Computed values

* Rh2Au in P-3m1, no. 164: DFT (r2SCAN) total spin moment per formula unit 0.00 μB
* In2TeS4 in I4/m, no. 87: r2SCAN+rVV10 total spin moment per formula unit 0.00 μB